First-principles data

r²SCAN+rVV10 predicts that Ag3AlP2 (space group Ibam) has a unit-cell volume (24 atoms) of 469.2 Å³. DFT (PBEsol) gives Sc4Au3Cu (space group P4/mmm) a unit-cell volume of 146.8 Å³, a number of atoms in the cell of 8 and a volume per atom of 18.35 Å³. HSE06 hybrid DFT gives SrAg2Te2 (space group P-3m1) a unit-cell volume of 148.0 Å³ and a number of atoms in the cell of 5. PET-OMat-S (machine-learned potential) predicts that PbCd3SSe3 (space group Pmm2) has a unit-cell volume (Z = 1) of 250.4 Å³.